monoclinic Cd2(SeO4)(OH)2 (No. 15) was studied in r²SCAN shifted to the HSE06 gap, where its onset of direct absorption at 1 per μm equals 4.59 eV, its theoretical onset above band gap equals 0.73 eV, its onset of direct absorption at 10 per μm equals 5.56 eV, its direct absorption at 589 nm equals 0.00 per μm and its efficiency of an ideal solar cell 0.5 μm thick by direct absorption equals 0.0 %.

Within r²SCAN shifted to the HSE06 gap, monoclinic K3TlAc2O6 (No. 12) is found to have an onset of direct absorption at 1 per μm of 3.36 eV, a theoretical onset above band gap of 0.55 eV, an onset of direct absorption at 10 per μm of 3.64 eV, a direct absorption at 589 nm of 0.00 per μm and an efficiency of an ideal solar cell 0.5 μm thick by direct absorption of 1.7 %.

SrP2S6 (C2/c) was studied in r²SCAN+rVV10 shifted to the HSE06 gap, where its onset of direct absorption at 1 per μm equals 3.24 eV, its theoretical onset above band gap equals 0.22 eV, its onset of direct absorption at 10 per μm equals 3.77 eV, its direct absorption at 589 nm equals 0.00 per μm and its efficiency of an ideal solar cell 0.5 μm thick by direct absorption equals 2.6 %.

Within r²SCAN+rVV10 shifted to the HSE06 gap, triclinic C12H20ClN5 (No. 2) is found to have an onset of direct absorption at 1 per μm of 4.94 eV, a theoretical onset above band gap of 0.01 eV, an onset of direct absorption at 10 per μm of 4.99 eV, a direct absorption at 589 nm of 0.00 per μm and an efficiency of an ideal solar cell 0.5 μm thick by direct absorption of 0.0 %.

Within r²SCAN+rVV10 shifted to the HSE06 gap, monoclinic K3PrTm2Se6 (No. 12) (remark: 4f levels left out) is found to have an onset of direct absorption at 1 per μm of 3.44 eV, a theoretical onset above band gap of 0.74 eV, an onset of direct absorption at 10 per μm of 3.59 eV, a direct absorption at 589 nm of 0.00 per μm and an efficiency of an ideal solar cell 0.5 μm thick by direct absorption of 1.3 %.

monoclinic C8H12N12 (No. 14) was studied in r²SCAN+rVV10 shifted to the HSE06 gap, where its onset of direct absorption at 1 per μm equals 3.27 eV, its theoretical onset above band gap equals 0.03 eV, its onset of direct absorption at 10 per μm equals 3.47 eV, its direct absorption at 589 nm equals 0.00 per μm and its efficiency of an ideal solar cell 0.5 μm thick by direct absorption equals 2.4 %.

Within r²SCAN+rVV10 shifted to the HSE06 gap, orthorhombic acetonitrile (C2H3N) (No. 36) is found to have an onset of direct absorption at 1 per μm of 8.18 eV, a theoretical onset above band gap of 0.28 eV, an onset of direct absorption at 10 per μm of 8.23 eV, a direct absorption at 589 nm of 0.00 per μm and an efficiency of an ideal solar cell 0.5 μm thick by direct absorption of 0.0 %.

monoclinic lanthanum tantalate (LaTaO4) (No. 14) was studied in r²SCAN shifted to the HSE06 gap, where its onset of direct absorption at 1 per μm equals 4.78 eV, its theoretical onset above band gap equals 0.49 eV, its onset of direct absorption at 10 per μm equals 5.26 eV, its direct absorption at 589 nm equals 0.00 per μm and its efficiency of an ideal solar cell 0.5 μm thick by direct absorption equals 0.0 %.

monoclinic Ca5PbBr12 (No. 12) was studied in r²SCAN shifted to the HSE06 gap + SOC, where its onset of direct absorption at 1 per μm equals 4.09 eV, its theoretical onset above band gap equals 0.00 eV, its onset of direct absorption at 10 per μm equals 4.15 eV, its direct absorption at 589 nm equals 0.00 per μm and its efficiency of an ideal solar cell 0.5 μm thick by direct absorption equals 0.0 %.

Within r²SCAN shifted to the HSE06 gap, monoclinic KNa2PbF8 (No. 10) is found to have an onset of direct absorption at 1 per μm of 4.45 eV, a theoretical onset above band gap of 0.02 eV, an onset of direct absorption at 10 per μm of 4.87 eV, a direct absorption at 589 nm of 0.00 per μm and an efficiency of an ideal solar cell 0.5 μm thick by direct absorption of 0.0 %.

Within r²SCAN+rVV10 shifted to the HSE06 gap, SmYS2I2 (Pmm2) (remark: 4f levels left out) is found to have an onset of direct absorption at 1 per μm of 3.72 eV, a theoretical onset above band gap of 0.23 eV, an onset of direct absorption at 10 per μm of 3.92 eV, a direct absorption at 589 nm of 0.00 per μm and an efficiency of an ideal solar cell 0.5 μm thick by direct absorption of 0.5 %.

Within r²SCAN shifted to the HSE06 gap, monoclinic Na3Ca2TaO6 (No. 12) is found to have an onset of direct absorption at 1 per μm of 6.23 eV, a theoretical onset above band gap of 0.28 eV, an onset of direct absorption at 10 per μm of 6.36 eV, a direct absorption at 589 nm of 0.00 per μm and an efficiency of an ideal solar cell 0.5 μm thick by direct absorption of 0.0 %.